Simulation summary

InBa2SbSe5 (#36)
functional: r²SCAN
cell volume: 1109 Å³
number of atoms in the cell: 36